Computed values

- YScTa₂O₈ [P2]: SevenNet-l3i5+D3(BJ) (machine-learned potential) wavenumber of the lowest-lying optical phonon at the Brillouin zone centre (negative if imaginary) 95.92 1/cm
- 15R-ZnS [R3m], pressurized to 6 GPa: DFT (PBEsol) wavenumber of the lowest-lying optical phonon at the Brillouin zone centre (negative if imaginary) 45.07 1/cm, mean electronic dielectric constant ε∞ 6.075, directionally averaged long-wavelength refractive index 2.465, extraordinary minus ordinary refractive index 0.014 [lab value: ZnS (phase not stated) at ambient pressure: electronic permittivity = 5.1 (square of refractive index), refractive index = 2.37 (single value); ZnS (wurtzite, P63mc) at ambient pressure: size of the birefringence = 0.004 (single crystal, at 1400 nm)]
- ordered PbS₀.₅Se₀.₅ [P-4m2]: DFT-LDA wavenumber of the lowest-lying optical phonon at the Brillouin zone centre (negative if imaginary) -39.43 1/cm
- InBSbP [P3m1]: PET-OMAD-S (machine-learned potential) wavenumber of the lowest-lying optical phonon at the Brillouin zone centre (negative if imaginary) 23.61 1/cm